| formula | space group | method | c33 [GPa] | c44 [GPa] | c66 [GPa] |
|---|---|---|---|---|---|
| MnV₂O₄ | No. 227 | revPBE | 185 | 41.8 | 41.8 |
| monticellite (CaMgSiO₄) | No. 62 | BLYP | 206 | 53.4 | 48.2 |